- Ge3 Mg1 Mn6 Sn3 (P-6m2, no. 187): r2SCAN cell volume V (13 atoms) 214.9 Å³, volume per atom 16.53 Å³
- NaCl-type manganese telluride: PBEsol (remark: not the ground state) cell volume V (8 atoms) 179.4 Å³, volume per atom 22.43 Å³